| Compound | Symmetry | System | Method | Volume change [%] |
|---|---|---|---|---|
| ordered Sc0.5In0.5N | R3m | at 2.5 GPa | DFT (PBEsol) | -1.686 |
| MnFeCo3Ni3 | P-4m2 | at 12 GPa | DFT (PBEsol) | -5.260 |